Computed values

PBEsol run on tetragonal S2SeZn3 in P-4m2 finished: volume per atom = 20 Å³/atom
r²SCAN run on α-B2CU finished: volume per atom = 11 Å³/atom
r²SCAN run on orthorhombic AlAuPd4 in Cmmm finished: volume per atom = 15 Å³/atom
PBEsol run on tetragonal Ge4Se3SnTe2 in I4mm, (110) in-plane biaxial strain of +2% finished: volume per atom = 26 Å³/atom
r2SCAN+rVV10 run on monoclinic Br6LaTl3 in P2_1/c finished: volume per atom = 36 Å³/atom
r²SCAN run on orthorhombic Al4CaZn2 in Cmmm finished: volume per atom = 18 Å³/atom
r2SCAN+rVV10 run on rhombohedral HoInTe2 in R-3m finished: volume per atom = 33 Å³/atom
r²SCAN run on orthorhombic Mo3Ta3W2 in Pmmm finished: volume per atom = 16 Å³/atom